Simulation summary

## Sr2NCl [R-3m], at 300 K
r²SCAN results
phonon thermal conductivity: 4.2 W/mK
isotopically pure lattice thermal conductivity: 4.2 W/mK
lattice contribution to the thermal conductivity with 100 nm grains: 3.4 W/mK
lattice thermal diffusivity: 2.5 mm²/s
volumetric heat capacity at constant volume: 1.67 MJ/(m³ K)
anharmonic phonon line width in % of frequency (heat-capacity-weighted average): 3.0

## SrLa2Te3 [P-3m1]
r²SCAN+rVV10 results
remark: metallic, and in good metals electrons carry most of the heat
bulk-to-shear modulus ratio: 2.01
longitudinal speed of sound: 3.74 km s⁻¹
transverse acoustic velocity: 2.05 km s⁻¹
mean acoustic wave velocity: 2.28 km s⁻¹
θ_D: 208 K
κ_L,min: 0.41 W/mK

## MgAg2TiS4 [I-4]
MACE-MPA-0 (machine-learned potential) results
bulk modulus K: 48 GPa

## Hf3TiBi2P2 [P3m1]
r²SCAN results
bulk modulus K: 117 GPa

## Rb4Zn2SnGe [Amm2]
r²SCAN results
DOS effective mass m_d* of the conduction band: 0.59 m0
conduction-band effective DOS at 300 K: 1.1e+19 cm⁻³
energy of the next conduction band above the lowest one: 0.30 eV
m_h: 1.4 m0
hole density-of-states effective mass: 1.7 m0
N_v at 300 K: 5.6e+19 cm⁻³

## SrLaRhO4 [I4mm]
r²SCAN results
reflectance trough wavelength: 410 nm
reflectivity at the dip: 16 %

## AgAu6Ga [P4/mmm]
r²SCAN results
density of states at the Fermi level with spin-orbit coupling: 0.34 per eV per atom

## SrCuF6 [R-3m]
PBEsol+DMFT results
long-time d-shell moment in the paramagnet (maximum over sites): 0.859 μB
max. instantaneous d moment: 1.343 μB
quasiparticle mass enhancement 1/Z: 2.337